{"formula": "Li3Ni2H7", "sg": "I4/mmm, No. 139", "xc": "DFT-r2SCAN", "magnetic moment per atom [μB/atom]": 0.0}
{"formula": "Ca2MnFeO5", "sg": "Pnma, No. 62", "xc": "r2SCAN+U", "1D u_rms(Ca) at 0 K [Å]": 0.049, "1D u_rms(Mn) at 0 K [Å]": 0.038, "1D u_rms(Fe) at 0 K [Å]": 0.040, "1D u_rms(O) at 0 K [Å]": 0.059}